DFT results

Ca₂Ir₃Al intermetallic (space group R3̄m)
functional: DFT (r2SCAN)
volume of the unit cell (hexagonal axes, 18 atoms): 320.2 Å³
volume per atom: 17.79 Å³

CaYAu₂Li₂ intermetallic (space group Cm)
functional: optB86b-vdW
volume of the unit cell: 251.2 Å³
number of formula units Z: 2
volume per atom: 20.93 Å³

lutetium nickel oxide (Lu₂NiO₄) (space group Fmmm)
functional: DFT-PBEsol
volume of the unit cell: 313.8 Å³
number of formula units Z: 4

Y₂Pt₂In intermetallic (space group P4/mbm)
functional: DFT (r2SCAN)
volume of the unit cell (Z = 2): 219.7 Å³
volume per atom: 21.97 Å³

ScCsGeS₄ (space group I222)
functional: r2SCAN+rVV10
volume of the unit cell (14 atoms): 442.7 Å³

ordered Al₀.₅Ga₀.₅P (space group P4̄m2)
functional: PET-OMat-S (machine-learned potential)
volume of the unit cell (4 atoms): 83.52 Å³

Sn₃GeO₈ (space group C2/m)
functional: DFT-PBEsol
volume of the unit cell: 275.4 Å³
number of formula units Z: 2

BaLa3Te4 (space group Cmmm)
functional: DFT (r2SCAN)
volume of the unit cell (16 atoms): 577.8 Å³
volume per atom: 36.11 Å³

barium hafnium ruthenium oxide (Ba₁₆Hf₇RuO₃₂) (space group P4/mmm)
functional: DFT-PBEsol
volume of the unit cell: 907.8 Å³
number of atoms in the cell: 56
volume per atom: 16.21 Å³

LiPtCdGa intermetallic (space group F4̄3m)
functional: DFT (LDA)
volume of the unit cell: 241.1 Å³
number of formula units Z: 4

AlBN2 (space group P3m1)
functional: rVV10
volume of the unit cell: 90.94 Å³
number of formula units Z: 2

B₂NAs (space group P6̄m2)
functional: GFN1-xTB (tight binding)
remark: doubtful: it relaxed to a cell whose proportions differ from the given one's by over 8%
volume of the unit cell: 49.25 Å³
number of formula units Z: 1
volume per atom: 12.31 Å³

α′-Ag3In (space group Pm-3m)
functional: PET-OMat-S (machine-learned potential)
volume of the unit cell (Z = 1): 76.01 Å³
volume per atom: 19.00 Å³

NaCl-type gallium arsenide
functional: r2SCAN+rVV10
volume of the unit cell (8 atoms): 149.5 Å³

barium cobalt ruthenium oxide (BaCoRuO₅) (space group P1̄)
functional: r2SCAN+U
volume of the unit cell (16 atoms): 207.8 Å³
volume per atom: 12.99 Å³

CuY₈P₅S₃ (space group P6₃/mmc)
functional: DFT (r2SCAN)
volume of the unit cell (34 atoms): 724.2 Å³
volume per atom: 21.30 Å³

Tl2MoO6 (space group C2/c)
functional: DFT (r2SCAN)
volume of the unit cell (Z = 4): 486.4 Å³
volume per atom: 13.51 Å³

Ca₇Ge₂Bi₂ (space group R3̄m)
functional: DFT (r2SCAN)
volume of the unit cell (hexagonal axes): 1092 Å³
number of formula units Z: 3

manganese gallium nitride (space group Pm3̄m)
functional: hybrid DFT (HSE06)
volume of the unit cell (Z = 1): 72.58 Å³

hafnium niobium carbide (HfNbC₂) (space group R3̄m)
functional: DFT-PBEsol
volume of the unit cell (hexagonal axes): 138.7 Å³
number of atoms in the cell: 12
volume per atom: 11.56 Å³

HgCd2SeS2 (space group Cmc21)
functional: r2SCAN+rVV10
volume of the unit cell: 631.0 Å³
number of formula units Z: 4

BN (space group F-43m)
functional: DFT (r2SCAN)
volume of the unit cell: 47.17 Å³
number of formula units Z: 4
volume per atom: 5.896 Å³

zirconium(IV) nitride (space group I4̄3d)
functional: MACE-MPA-0 (machine-learned potential)
volume of the unit cell (28 atoms): 457.8 Å³
volume per atom: 16.35 Å³

Ge3Si5 (space group Amm2)
functional: DFT-PBEsol
volume of the unit cell: 335.4 Å³
number of formula units Z: 2
volume per atom: 20.96 Å³

Pt8Pd (space group I4/mmm)
functional: GFN1-xTB (tight binding)
volume of the unit cell: 308.1 Å³
number of formula units Z: 2

thorium sesquisulfide (space group Pnma)
functional: DFT (r2SCAN)
volume of the unit cell (Z = 4): 469.6 Å³

ordered BaSb₀.₇₅As₀.₂₅ (space group P1)
functional: DFT-PBEsol
volume of the unit cell (8 atoms): 293.6 Å³
volume per atom: 36.70 Å³

lead tin selenide (Pb₃SnSe₄) (space group P4/mmm)
functional: GFN1-xTB (tight binding)
volume of the unit cell (Z = 1): 200.2 Å³
volume per atom: 25.02 Å³

zinc germanate (space group Pmn2₁)
functional: DFT (r2SCAN)
volume of the unit cell: 185.8 Å³
number of atoms in the cell: 14

TiPdZnIn intermetallic (space group F4̄3m)
functional: DFT (r2SCAN)
volume of the unit cell (Z = 4): 262.0 Å³

ordered Hf₀.₅Ti₀.₅O₂ (space group Pc)
functional: DFT-PBEsol
volume of the unit cell (12 atoms): 136.7 Å³
volume per atom: 11.39 Å³

Fe₃Pt₂ intermetallic (space group I4/mmm)
functional: DFT (r2SCAN)
volume of the unit cell: 136.4 Å³
number of atoms in the cell: 10
volume per atom: 13.64 Å³